{"formula": "FeSi2", "sg": "Fm-3m", "case": "double counting: fixed, kelvin: 600", "xc": "r2SCAN+DMFT at 600 K with a fixed double counting", "smaller of the magnetic-ion shares of the valence and conduction band edge states in DMFT, taken as 0 when no gap exists or a wide band sets it [%]": 0.00}